Simulation summary

Compound & Space group & System & Functional & Remark & Surface energy [J/m2] \\
\hline
trigonal MoLa2O6 & P-3 & (0001)-oriented surface & r2SCAN & - & 0.66 \\
orthorhombic Zn3AsI3 & Pmm2 & (010)-oriented surface, another cut & r²SCAN+rVV10 & may be polar & 0.63 \\
cubic Pt7Co & Fm-3m & (110)-oriented surface, terminated by half a layer of Pt over CoPt3 & r2SCAN & - & 2.00 \\
trigonal SnAuNi2Sc3Sb2 & P3m1 & (11-20)-oriented surface, no spin & r2SCAN & - & 1.42 \\
tetragonal NbBa2TlO6 & I4/m & (103)-oriented surface & r2SCAN & - & 1.01 \\
triclinic VLiOF4 & P-1 & (1-11)-oriented surface & r2SCAN & perhaps lowered by a distortion & 0.01 \\
monoclinic Mo2Gd2C3 & C2/m & (100)-oriented surface, terminated by half a layer of C over Gd & r2SCAN & - & 2.16 \\
MnFeAl2 & I4/mmm & (110) surface & r2SCAN & - & 1.91 \\
cubic VTl3O4 & I-43m & (110)-oriented surface & r2SCAN & perhaps lowered by a distortion & 0.49 \\
tetragonal CoMnSi4 & I4/m & (121)-oriented surface & r2SCAN & - & 1.50 \\
Rh5Bi8 & C2/m & (101) surface & r²SCAN+rVV10 & - & 0.75 \\
monoclinic Ga4ZnHg3Cs4Te12 & C2/c & (11-1)-oriented surface & r2SCAN & may be polar & 0.25 \\
Mn2CoIn & Imm2 & (001) surface & r2SCAN & - & 1.51 \\
Bi2Nb3Te5 & R3m & (21-31) surface & r²SCAN+rVV10 & may be polar & 1.02 \\
cubic Zn2AgZr & Fm-3m & (110)-oriented surface, 11.3 Å film & r²SCAN+SOC & - & 1.44 \\
tetragonal In4Ba9 & I4/m & (101)-oriented surface, 5.4 Å film & PBEsol & - & 0.37 \\
hexagonal Y5Ge3 & P6_3/mcm & (0001)-oriented surface, another cut & r2SCAN & - & 1.20 \\
hexagonal AuYSi & P6_3/mmc & (0001)-oriented surface, terminated by half a layer of Y over AuSi & r2SCAN & - & 1.55 \\
rhombohedral SnAg3Ca4 & R-3m & (0001)-oriented surface, terminated by half a layer of Ag over Ca, Ag, Ca and Sn & r2SCAN & - & 0.73 \\
tetragonal Zr2Sr3O7 & I4/mmm & (001)-oriented surface & r2SCAN & - & 0.90 \\
trigonal SnCa2Se3 & P-3m1 & (10-11)-oriented surface, terminated by half a layer of Sn over Se & r²SCAN+rVV10 & - & 0.54 \\
trigonal Sn3SbTe2 & P-3m1 & (0001)-oriented surface & r²SCAN+rVV10 & - & 0.41 \\
Sr2Rh3Ge & R-3m & (0001) surface & r2SCAN & - & 0.96 \\
Ge3MoO8 & C2/m & (110) surface & r2SCAN & - & 1.07 \\
orthorhombic InCuCo2Hf3Sb2 & Imm2 & (010)-oriented surface, no spin & r2SCAN & - & 1.84 \\
monoclinic Cd4GeTeS5 & Cc & (100)-oriented surface & r2SCAN & - & 0.37 \\
Sb4Te3 & R-3m & (0001) surface, ending in Te over Sb, Te, Sb, Te and Sb & r²SCAN+rVV10 & - & 0.16 \\
triclinic Mo15Y16O48Se & P-1 & (011)-oriented surface & r²SCAN+U & - & 1.44 \\
cubic TcV2Si & F-43m & (331)-oriented surface & PBEsol & - & 2.64 \\
monoclinic K2SCl6 & C2/m & (001)-oriented surface, 11.1 Å film & r2SCAN & - & 0.10 \\
tetragonal Co4YB4 & P4_2/nmc & (101)-oriented surface, terminated by half a layer of Y2B2 over Co, Co2B3, Co, Co, Co2B3, Co, Y2B2 and Co & r2SCAN & - & 2.74 \\
tetragonal TaSiTe & P4/nmm & (001)-oriented surface & r²SCAN+rVV10 & - & 0.23 \\